Simulation summary

1. thulium oxyiodide (TmOI) in P4/nmm, tetragonal: r2SCAN+D4 cell volume V (Z = 2) 138.0 Å³
2. YPd2Sn2 intermetallic in I4/mmm, tetragonal: DFT-LDA unit cell volume 207.6 Å³, number of atoms in the cell 10
3. alpha-tin in Fd-3m, cubic: r2SCAN meta-GGA conventional cell volume (8 atoms) 283.4 Å³
4. Fe3CoAl4 intermetallic in I4/mmm, tetragonal: r2SCAN meta-GGA cell volume V (16 atoms) 195.2 Å³, volume per atom 12.20 Å³